DFT results

Within r2SCAN+rVV10 with HSE06 band edges, the CdS(10-10) [P63mc]/Mg2SiO4(100) [Pnma] interface is found to have a VBM of the film relative to the substrate of 1.20 eV and a CBM of the film relative to the substrate of -3.39 eV.
Within r2SCAN+rVV10, P-4m2 Ga2AsP(100) [zincblende (110)] on F-43m BeTe(110) (remark: not checked against measurements) is found to have a VBM of the film relative to the substrate of -0.03 eV and a CBM of the film relative to the substrate of -0.67 eV.
Within r2SCAN+rVV10 with HSE06 band edges, the Gd2Sn2O7(110) [Fd-3m]/BaMgF4(010) [Cmc21] interface (remark: 4f levels left out) is found to have a VBM of the film relative to the substrate of 2.54 eV and a CBM of the film relative to the substrate of -2.37 eV.
Within r2SCAN+rVV10 with HSE06 band edges, the BaZrN2(001) [P4/nmm]/PrScO3(101) [Pnma] interface (remark: 4f levels left out) is found to have a VBM of the film relative to the substrate of 2.00 eV and a CBM of the film relative to the substrate of -2.08 eV.
F-43m AlAs(110) on P-4m2 InGaAs2(112) [zincblende (110)] was studied in r2SCAN+rVV10 with HSE06 band edges (remark: not checked against measurements), where its VBM of the film relative to the substrate equals -0.80 eV and its CBM of the film relative to the substrate equals 0.62 eV.
the LaNbO4(110) [C2/c]/Cu2MgSiSe4(010) [Pmn21] interface was studied in r2SCAN+rVV10 with HSE06 band edges, where its VBM of the film relative to the substrate equals -1.65 eV and its CBM of the film relative to the substrate equals 1.49 eV.
P-43m Cu3TaTe4(110) on Fm-3m NaBr(110), fit 2 was studied in r2SCAN+rVV10 with HSE06 band edges, where its VBM of the film relative to the substrate equals 2.61 eV and its CBM of the film relative to the substrate equals -1.10 eV.
Within r2SCAN+rVV10 with HSE06 band edges, the Al2O3(100) [C2/m]/BaSrTi2O6(110) [I4mm] [perovskite (100)] interface is found to have a VBM of the film relative to the substrate of -0.05 eV and a CBM of the film relative to the substrate of 3.29 eV.
the LiCoO2(0001) [R-3m]/Mg2Sn(111) [Fm-3m] interface was studied in r2SCAN+rVV10 with HSE06 band edges, where its VBM of the film relative to the substrate equals -3.91 eV and its CBM of the film relative to the substrate equals 0.30 eV.
Within r2SCAN+rVV10 with HSE06 band edges, Cmc21 Si2N2O(110) on F-43m GaP(110) is found to have a VBM of the film relative to the substrate of -1.96 eV and a CBM of the film relative to the substrate of 2.48 eV.
the RuAs2(101) [Pnnm]/PrSF(001) [P4/nmm] interface was studied in r2SCAN+rVV10 with HSE06 band edges (remark: 4f levels left out), where its VBM of the film relative to the substrate equals 1.63 eV and its CBM of the film relative to the substrate equals 0.55 eV.
the ZnTe(110) [F-43m]/CdS(110) [F-43m] interface was studied in r2SCAN+rVV10 with HSE06 band edges, where its VBM of the film relative to the substrate equals 1.29 eV and its CBM of the film relative to the substrate equals 1.21 eV.
Within r2SCAN+rVV10 with dielectric-dependent hybrid r2SCAN band edges, the InGaAs2(112) [P-4m2] [zincblende (110)]/InAs(110) [F-43m] interface, lattice match 2 (remark: not checked against measurements) is found to have a VBM of the film relative to the substrate of 0.03 eV and a CBM of the film relative to the substrate of 0.34 eV.
Within r2SCAN+rVV10 with HSE06 band edges, the Ba2ZrO4(110) [I4/mmm]/Sb2S3(101) [Pnma] interface is found to have a VBM of the film relative to the substrate of -0.790 eV and a CBM of the film relative to the substrate of 2.04 eV.
Within r2SCAN+rVV10 with HSE06 band edges, the ZrSiO4(110) [I41/amd]/Ca2Ge(100) [Pnma] interface is found to have a VBM of the film relative to the substrate of -5.58 eV and a CBM of the film relative to the substrate of 0.210 eV.
I-42d MgSiAs2(001) on F-43m CdS(100), fit 2 was studied in HSE06 (remark: not checked against measurements), where its VBM of the film relative to the substrate equals 0.97 eV and its CBM of the film relative to the substrate equals 0.61 eV.
Within r2SCAN+rVV10 with HSE06 band edges, the GaN(11-20) [P63mc]/GdTaO4(001) [P2/c] interface (remark: 4f levels left out) is found to have a VBM of the film relative to the substrate of 1.40 eV and a CBM of the film relative to the substrate of -1.01 eV.
the NaScO2(10-11) [R-3m]/MoS2(0001) [P63/mmc] interface, lattice match 2 was studied in r2SCAN+rVV10 with HSE06 band edges, where its VBM of the film relative to the substrate equals -0.747 eV and its CBM of the film relative to the substrate equals 3.59 eV.
the ZnSe(110) [F-43m]/Si3Ge(112) [P-4m2] [diamond structure (110)] interface was studied in r2SCAN+rVV10 with dielectric-dependent hybrid r2SCAN band edges (remark: not checked against measurements), where its VBM of the film relative to the substrate equals -1.49 eV and its CBM of the film relative to the substrate equals 0.45 eV.
Within r2SCAN+rVV10 with HSE06 band edges, the Ag2GeS3(100) [Cmc21]/LuVO4(100) [I41/amd] interface is found to have a VBM of the film relative to the substrate of 2.88 eV and a CBM of the film relative to the substrate of 0.08 eV.
the LaP(100) [Fm-3m]/YNiBi(100) [F-43m] interface was studied in r2SCAN+rVV10 with HSE06 band edges, where its VBM of the film relative to the substrate equals -0.26 eV and its CBM of the film relative to the substrate equals -0.41 eV.
the CaMg2N2(0001) [P-3m1]/KTbS2(0001) [R-3m] interface was studied in r2SCAN+rVV10 with HSE06 band edges (remark: 4f levels left out), where its VBM of the film relative to the substrate equals -0.52 eV and its CBM of the film relative to the substrate equals -0.36 eV.
Within r2SCAN+rVV10 with HSE06 band edges, the InSe(0001) [R3m]/InN(0001)A [P63mc] interface is found to have a VBM of the film relative to the substrate of 1.00 eV and a CBM of the film relative to the substrate of 1.44 eV.
Within r2SCAN+rVV10 with HSE06 band edges, P63/m Si3N4(10-10) on Cmcm SnSe(010) is found to have a VBM of the film relative to the substrate of -1.41 eV and a CBM of the film relative to the substrate of 3.89 eV.